{"compound": "monoclinic Ag2Al2Se3S(20-1)", "space_group": "C2", "system": "outermost layer Ag, subsurface S, from the bulk band edges", "method": "r2SCAN meta-GGA", "surface electron affinity χ [eV]": 3.93}
{"compound": "Ba3CaSi2", "space_group": "Ibam", "system": "interstitial H", "method": "r²SCAN with HSE06 band edges", "E(1+/1-) - E_VBM [eV]": 0.23, "E_CBM - E(1+/1-) [eV]": 0.12}
{"compound": "beta-sodium aluminate(110)", "system": "outermost layer NaO, subsurface Na", "method": "r2SCAN meta-GGA", "surface energy γ [J/m^2]": 1.45}
{"compound": "monoclinic CsKAgSb", "space_group": "P21/m", "system": "-3.6% (001) biaxial strain, out-of-plane dimension fixed", "method": "r²SCAN+D3(BJ)+SOC", "strain energy [meV atom⁻¹]": 13.59, "mean biaxial stress (tension positive) [GPa]": -1.805}